Computed values

HSE06 run on cubic Cs1 K1 Rb1 Sb1 [F-43m] finished: computed band gap = 1.68 eV
MACE-MPA-0 (machine-learned potential) run on silver subfluoride (Ag2F) finished: lowest zone-centre optic mode frequency (negative when imaginary) = 79.24 1/cm
r²SCAN+rVV10 run on monoclinic bismuth [C2/c] finished: mass density = 10.48 g/cm3, signed distance to the hull of all other phases (positive above) = 85 meV atom⁻¹, cohesive energy per atom = 2.46 eV/atom, density of states at the Fermi level = 0.41 per eV per atom [observed: Bi (R-3m): cohesive energy = 2.15 eV per atom (0 K); Bi (trigonal, R-3m): density = 9.75 g/cm³ (298 K)]
r²SCAN+rVV10 run on orthorhombic Ag1 Cu1 Li2 Te2 [Pmc2_1] finished: magnetization M = 0.00 μB/atom
r²SCAN run on AcAsO3 [P21/m] finished: mass density = 7.58 g/cm3, cohesive energy per atom = 5.69 eV/atom
r²SCAN run on cubic Al4 Tb1 Th1 [F-43m] finished: formation energy per atom = -0.51 eV/atom
r²SCAN+rVV10 run on K2Mn3SnAs4 [Cm] finished: computed band gap = 0.20 eV
PBE run on D022 vanadium trialuminide [I4/mmm] (remark: without LO-TO splitting) finished: maximum zone-center phonon frequency (no LO-TO splitting) = 378 1/cm